First-principles data

Zn3In2Se6 (R3) by HSE06 → net magnetic moment 0.0 μB per atom
InS (Pnnm, #58) by HSE06 → net magnetic moment 0.0 μB per atom
Al3Ru4Cr (P4/mmm, #123) by r2SCAN → net magnetic moment 0.0 μB per atom
CuLiO (I4/mmm, #139) by r2SCAN → net magnetic moment 0.0 μB per atom
NbCa2Na3O6 (Fddd, #70) by PBEsol → net magnetic moment 0.0 μB per atom
PbFeO4B (Pnma, #62) by r2SCAN+U → net magnetic moment 0.0 μB per atom
FeNi6B3 (P63mc) by PBEsol (remark: the magnetic order is undecided) → net magnetic moment 0.2 μB per atom
Cu24OTe16 (Pmm2, #25) by r2SCAN → net magnetic moment 0.0 μB per atom
NbTaK2O6 (Cm, #8) by HSE06 → net magnetic moment 0.0 μB per atom
CoLa2Sb3 (Ibca, #73) by r2SCAN+rVV10 → net magnetic moment 0.1 μB per atom
FeMoTi2 (P4/mmm, #123) by r2SCAN → net magnetic moment 0.0 μB per atom
CoK5O2Se (P4/mmm, #123) by r2SCAN+rVV10 → net magnetic moment 0.0 μB per atom